Simulation summary

When Dy₃Ni₇B₂ (space group P6₃/mmc, No. 194) is calculated with r2SCAN meta-GGA, the DOS at the Fermi level is 0.47 per eV per atom.